At the r2SCAN level, SrRu2Ga2C (space group #123) shows a C-site Vzz of 3.62 ×10²¹ V/m² and an asymmetry parameter of the electric field gradient at C of 0.00.

According to r2SCAN, bodieite (Bi2(SO4)(TeO3)2) has a C46 of -10.8 GPa.

At the r2SCAN+rVV10 level, the HfNBr/In2Se3-tet vdW heterojunction shows a binding energy between the layers of 12.53 meV Å⁻², a vdW gap width of 3.541 Å and a potential step due to the interface dipole of -0.06 eV.

According to r2SCAN with HSE06 band edges, the C_N defect in α-Ge3N4 (lattice site 2a (0 0 0.3), host decomposition products as atomic reservoirs) has a defect formation energy at mid-gap of 2.17 eV.

According to rVV10, Pd2Ga3 (space group #164) has a formation energy from the elements of -0.47 eV per atom.

According to r2SCAN+rVV10, V3Al (space group P4/mmm) has an electronic density of states near the Fermi level (within about 0.2 eV) of 0.774 states/eV per atom, a Fermi-surface average of vF of 2.354 10⁵ m/s and an energy per atom referenced to the P63/mmc structure of -77.68 meV atom⁻¹.

According to derived from HSE06, and from the study of doping limits (r2SCAN, against HSE06's band edges), wurtz-stannite Li2CdSiS4 has an energy span from the hole-doping limit to the electron-doping limit of 1.85 eV.

At the HSE06 level, PrGeO (space group #166) (remark: 4f levels left out) shows a calculated bandgap energy of 1.00 eV.

At the r2SCAN level, 121Sb Mössbauer spectroscopy of Ho2SbO2 (space group #139) shows a Sb isomer shift relative to InSb of -0.48 mm/s, a quadrupolar coupling constant at the Sb nucleus of 16.42 mm/s, a Sb-site Vzz of -37.4 ×10²¹ V/m² and an asymmetry parameter of the electric field gradient at Sb of 0.00.

According to r2SCAN, Nb9O21(AsO4) (space group #5) has a hull distance of 0.0 meV atom⁻¹, a cohesive energy per atom of 6.51 eV per atom and a density of 4.59 g cm⁻³.

At the r2SCAN level, Ca2Au2Al6Si3 (space group I4mm) shows a shear elastic modulus of 35.7 GPa, an E of 94.3 GPa, a transverse contraction ratio of 0.32, a density of 4.87 g cm⁻³, a bulk modulus under hydrostatic loading of 86.4 GPa and a universal anisotropic index of 0.23.

At the HSE06 level, SiGe9 (space group #119) shows a CBM effective mass of 0.13 mₑ.

According to PBEsol, the (110) facet of zircon-type ScAsO4 (space group #141) (film thickness 7.1 Å) has a surface formation energy of 0.83 J/m².

At the r2SCAN with HSE06 band edges level, the P_Si defect in triclinic CaSi2O5 (2i, frac. coords. 0.37 0.3 0.93, growth conditions minimizing the defect's E_form) shows a formation energy at the VBM for charge state +1 of -2.61 eV, a formation energy at the VBM for charge state 0 of 3.32 eV and a formation energy at the VBM for charge state -1 of 7.96 eV.

At the r2SCAN level, ZnSnTeO6 (space group #150) (600 K) shows an a-axis lattice thermal conductivity of a single 100 nm grain of 2.2 W m-1 K-1, a b-axis κph within one 100 nm crystallite of 2.2 W m-1 K-1 and a c-axis κph within one 100 nm crystallite of 2.3 W m-1 K-1.

At the r2SCAN level, NbWPt14 (space group P4/mmm) shows a volume-normalised absorption cross-section of a small spherical particle in water over 400–700 nm of 9.5 μm²/μm³ and a volume-normalised absorption cross-section of a small spherical particle in water over 700–1350 nm of 2.2 μm²/μm³.

At the r2SCAN level, β-Si3N4 (600 K) shows a κph of 79 W m-1 K-1, a lattice contribution to thermal conductivity in the isotopically pure limit of 80 W m-1 K-1, a lattice thermal conductivity at a crystallite size of 100 nm of 41 W m-1 K-1, a phonon thermal diffusivity of 24 mm²/s, a constant-volume volumetric heat capacity ρc_v of 3.25 MJ/(m³ K) and a Cv-weighted anharmonic phonon linewidth as % of frequency of 0.48.

At the HSE06 level, AuCu5Ga2 (space group #139) shows an electronic density of states near the Fermi level (within about 0.4 eV) of 0.236 states/eV per atom.

According to r2SCAN+rVV10, the (001) facet of In4GeS3 (space group #59) (film thickness 8.5 Å) has an electronic density of states near the Fermi level (within about 0.2 eV) of 0.168 states/eV per atom.

At the HSE06+D3(BJ) level, Ca2Al2S2Se3 (space group P-3m1) shows a CBM effective mass of 0.23 mₑ.

At the r2SCAN level, PtCuAg2 (space group #99) shows a shear elastic modulus of 44.3 GPa, an E of 121 GPa, a transverse contraction ratio of 0.36, a density of 12.9 g cm⁻³, a bulk modulus under hydrostatic loading of 144 GPa and a universal anisotropic index of 1.5.

At the r2SCAN+U level, CsMnHP3O10 (space group #5) shows a total magnetic moment per atom of 0.00 μB/atom.

At the PBEsol level, CsRbLa2O4 (space group P-6m2) shows a bulk modulus B of 71 GPa.

At the r2SCAN level, BiAlCrO6 (space group #102) shows a hull distance of 158 meV atom⁻¹, a cohesive energy per atom of 4.88 eV per atom, a density of 6.71 g cm⁻³ and an energy of formation including the spin-orbit interaction of -1.892 eV per atom.